Calculated properties

PBE+D3 gives LiInO2 (I41/amd) a calculated Eg^dir of 2.304 eV.
r2SCAN predicts that NaAsSe2 (Pm, no. 6) has a ρ_calc of 4.14 g/cm3, an energy relative to the most stable decomposition products of 27 meV per atom and a cohesive energy of 2.88 eV atom⁻¹.
PBEsol gives LuNi2Ge2 (I4/mmm, no. 139) a mean atomic volume of 15 Å3/atom.
r2SCAN+rVV10 gives Na8Ni3Ga4 (P-3m1, no. 164) a net magnetization of 0.0 μ_B/atom.
r2SCAN gives Fe4Ni4C (I4/mmm, no. 139) a maximum magnetic moment on an individual atom of 2.60 Bohr magnetons, a Js of 1.61 T, an abs(P(EF)) of 31 % and an energy of the lowest non-ferromagnetic order relative to the ferromagnetic state of 79 meV per magnetic atom.
PBEsol predicts that Pd2Si (Fm-3m) has a calculated bandgap of 0.0 eV. When Pd2Si (P-62m) is measured, the band gap is 0 eV (a metal, no gap).
r2SCAN+rVV10 predicts that beta-InSe (P63/mmc, no. 194) has a conduction-band density of states effective mass of 0.12 m_e, an electron effective mass in the lightest direction of 0.10 m_e, an effective electron mass mn* in the direction of largest mass of 0.15 m_e, a splitting between the lowest and next conduction bands at the conduction band minimum of 1.17 eV, a hole density-of-states effective mass of 0.71 m_e and a smallest principal effective mass of holes of 0.12 m_e. Measurements on InSe (phase not stated) find an electron mass of 0.143 m_e. Measurements on InSe (γ, R3m) find a hole mass of 0.73 m_e (in the basal plane, photoluminescence).
AMSET without the carriers' screening of phonons (r2SCAN's bands fitted to HSE06's, with spin-orbit coupling) predicts that Au3NbTe4 (P-43m, no. 215) (temperature: 300, bands: hse06, carriers: electrons, doping: 19) has an AMSET electron drift mobility at room temperature of 23 cm²/(V s), an electron mobility μe at room temperature along the second-highest-mobility axis (AMSET) of 23 cm²/(V s), a relative contribution of polar optical phonons to electron scattering in the pure crystal at room temperature of 82 %, an inverse electron lifetime due to polar phonons in the impurity-free crystal at room temperature of 36.4 per ps, an AMSET-calculated mobility at room temperature for an electron concentration of 10¹⁹ cm⁻³ of 14 cm²/(V s) and an electrical conductivity at an electron concentration of 10¹⁹ cm⁻³ and 300 K (AMSET) of 23 S/cm.
r2SCAN predicts that Lu3HgN (Pm-3m, no. 221) has a ΔEf of -1.1 eV atom⁻¹.
r2SCAN+rVV10 predicts that the (0001) surface plane of CePdP (P63/mmc, no. 194) has a surface formation energy of 1.7 J m-2.
LDA gives AlB2-type LuB2 (P6/mmm, no. 191) a Debye temperature derived from elastic moduli of 645.8 K.
HSE06 predicts that K2SnSe3 (P-1, no. 2) has a net magnetization of 0.0 μ_B/atom.
SevenNet-0+D3(BJ) (machine-learned potential) gives a sheet of Mg2ClBr3 (P2/m) (1 layer) an energy of cleavage of 0.2 J m-2.
r2SCANh predicts that LuO(OH) (Pnma) has a ΔEf of -2.9 eV atom⁻¹.
PBEsol predicts that ordered YSe0.5S0.5 (P4/mmm, no. 123) has a DOS within ~0.4 eV of EF of 0.438 states/eV per atom, a Hill-averaged shear modulus GH of 40.45 GPa, an aggregate Young's modulus Y (VRH) of 106.3 GPa, a maximum phonon frequency at Γ (simulation cell) of 263.4 cm⁻¹, an energy of mixing ΔE_mix (reference states: YS and YSe, both in space group Fm-3m) of 24.91 meV per atom and a Hill-averaged Poisson ratio of 0.314.
r2SCAN gives Cs3HS2O8 (C2/m, no. 12) a ρ_calc of 3.88 g/cm3, an energy relative to the most stable decomposition products of 2 meV per atom and a cohesive energy of 4.22 eV atom⁻¹.